[HSE06 with spin–orbit coupling] rhombohedral BN, electron carriers: (S²σ/τ)_max at T = 300 K = 17 ×10¹⁰ W/(m K² s), (S²σ/τ)_max at T = 600 K = 50 ×10¹⁰ W/(m K² s), (S²σ/τ)_max at T = 900 K = 96 ×10¹⁰ W/(m K² s)